Calculated properties

Sc3Co2Ga4 (C2/m) by r2SCAN meta-GGA => largest sphere-integrated spin magnetic moment 1.33 μ_B
Sr2ScMoO6 (C2/m) by r2SCAN+U => largest sphere-integrated spin magnetic moment 0.51 μ_B